{"formula": "YbMoO4Cl", "sg": "P-1", "case": "at 300 K", "xc": "r2SCAN meta-GGA", "phonon frequency below which 50% of the heat is carried [cm-1]": 41, "phonon frequency below which 90% of the heat is carried [cm-1]": 170}